Pt₇Li [#225] was studied in GGA-PBEsol, where its electron mean free path λ (300 K) equals 6.693 nm.